P4SO6 (space group P21/c), at 2 GPa by r2SCAN+rVV10 => CBM effective mass 1.20 m0
TaTi2HfN4 (space group P-6m2) by r2SCAN with the coupling to phonons => γ (r2SCAN) 9.36 mJ/(mol K²)
C9H5AsS2 (space group P21/c) by r2SCAN+rVV10 => calculated minimum direct energy gap 1.81 eV
X2-Y2SiO5 by diffusion Monte Carlo on cohesion (with LDA's fixed nodes, against r2SCAN) => diffusion Monte Carlo correction to the cohesive energy 0.11 eV/atom